Calculated properties

Within AM05, Pt9AlGa2 (P-3m1, no. 164) is found to have a cell volume (12 atoms) of 174.6 Å³.
LaLu2Si6N11 (P4bm, no. 100) was studied in r2SCAN, where its volume of the unit cell (Z = 2) equals 486.0 Å³.
Within HSE06, K3HSe2O8 (C2/m, no. 12) is found to have a volume of the unit cell of 456.9 Å³ and a number of atoms in the cell of 28.
Within r²SCAN+U, Li4FeSiO6 (C2) is found to have a cell volume of 187.7 Å³, a number of formula units Z of 2 and a volume per atom of 7.820 Å³.
TiSi4C5 (R3m) was studied in MACE-MPA-0 (machine-learned potential), where its cell volume (hexagonal axes) equals 333.7 Å³ and its number of atoms in the cell equals 30.
Within PBEsol, ZrO2 (Pca21) is found to have a cell volume of 134.8 Å³ and a number of atoms in the cell of 12.
Within B1WC, FrK3Br4 (Cmmm, no. 65) is found to have a volume of the conventional unit cell (16 atoms) of 628.4 Å³.
Within r2SCAN, In3Sb2As (I-4m2, no. 119) is found to have a volume of the conventional unit cell (12 atoms) of 395.0 Å³.